PBEsol gives Ge1 In1 Sb2 (space group R-3m, #166) (on the lattice of InSnSb2) a calculated band gap of 0.00 eV.